{"compound": "Ta2W2CN3", "space_group": "Pmm2", "method": "DFT (PBEsol)", "lowest optical phonon at the zone centre (negative if imaginary) [cm⁻¹]": 131.0, "electron-phonon coupling constant λ": 0.529, "electrons' mean free path at 300 K [nm]": 7.290}